SevenNet-l3i5 (machine-learned potential) run on rhombohedral Bi2FeNiO6 in R3, no. 146 finished: volume of the unit cell (hexagonal axes) = 382.9 Å³, number of atoms in the cell = 30, volume per atom = 12.76 Å³